| compound | space group | system | theory | remark | result |
|---|---|---|---|---|---|
| FrSeO2F | P21/m | - | DFT (PBEsol) | - | bulk modulus K 10 GPa |
| SrSi2 | P4332 | - | r2SCAN meta-GGA | - | plasma energy 0.70 eV; root-mean-square Fermi velocity 2.19 ×10⁵ m/s; product of resistivity and mean free path 268 ×10⁻¹⁶ Ω m² |
| ZnInGaO4 | R3m | Na on Zn's site | HSE06 hybrid DFT | further charges may be stable | (0/+1) defect level above the top of the valence band 0.24 eV; (0/+1) defect level below the bottom of the conduction band 2.80 eV; (-1/0) defect level above the top of the valence band 0.63 eV; (-1/0) defect level below the bottom of the conduction band 2.41 eV |
| C38H32As2 | C2, monoclinic | - | r²SCAN+rVV10 | - | bulk modulus K 10 GPa |